Computed values

Pd3In7 (Im-3m) by DFT-r2SCAN → average QTAIM charge of Pd -0.85 e, average QTAIM charge of In 0.37 e
SrCaMn2O6 (Pmc21, #26) by r²SCAN+U → magnetization M 0.00 Bohr magnetons per atom
Ac3AlSe6(110) surface (Cmc21, #36) by DD-RSH-CAM, as a correction to r²SCAN+rVV10 → depth of the valence band maximum below the vacuum level from DD-RSH-CAM 6.06 eV, surface DD-RSH-CAM electron affinity 2.78 eV
ZGP (P-4m2, #115) by r²SCAN shifted to the HSE06 gap → refractive index extrapolated to infinite wavelength 3.18, clamped-ion dielectric permittivity ε(∞) 10.1, refractive index at 589 nm 3.57, long-wavelength Δn 0.070, Δn at 589 nm 0.049, photon energy at which the direct absorption coefficient reaches 1 μm⁻¹ 1.25 eV [measured: ZnGeP2 (I-42d): size of the birefringence 0.039 (single crystal, positive (ne > no)); ZnGeP2 (chalcopyrite, I-42d): refractive index 3.09, electronic permittivity 10.07]
Fe21Al2B6 (Fm-3m, #225) by DFT-r2SCAN → heat of formation -0.16 eV per atom
BaIr2In3 (Cmcm, #63) by DFT-r2SCAN (remark: metallic, and in good metals electrons carry most of the heat) → ratio of bulk to shear moduli (K/G) 3.72, vl 3.29 km/s, S-wave velocity VS 1.46 km/s, Debye-averaged speed of sound 1.65 km/s, Debye temperature (ΘD) 171 K, minimum phonon thermal conductivity 0.42 W/m-K
amorphous Zr0.3333O0.6667, N_{O}, average over sites, Fermi level at the valence band maximum, referenced to the N2 and O2 molecules by DFT-HSE06 (remark: this method failed its lab check; a learned potential made the glass) → defect formation energy (q = +1) 2.77 eV, defect formation energy (q = 0) 5.43 eV, defect formation energy (q = -1) 7.40 eV
Rb2CrBrCl3 (Aea2, #41) by r²SCAN+U+rVV10 → Bader volume averaged over Rb sites 28.1 Å3, Bader volume averaged over Cr sites 11.4 Å3, Bader volume averaged over Br sites 42.3 Å3, Bader volume averaged over Cl sites 30.6 Å3